Calculated properties

Na₆W₆O₁₉(SeO₃)₂ (space group C2) by r²SCAN => convex hull distance ΔE_hull 0.0 meV per atom, cohesive energy E_c 5.46 eV/atom, crystallographic density D_x 5.82 g cm⁻³, energy of formation including the spin-orbit interaction -2.108 eV/atom
quadruple perovskite DyCu₃Fe₄O₁₂ (space group Im3̄) by r²SCAN+U => Dy 5d orbital occupancy per atom 1.1, mean energy of the filled dysprosium 5d states measured from the valence band edge -3.22 eV, Cu 3d orbital occupancy per atom 9.1, mean energy of the filled copper 3d states measured from the valence band edge -3.95 eV, Fe 3d orbital occupancy per atom 5.6, mean energy of the filled iron 3d states measured from the valence band edge -5.51 eV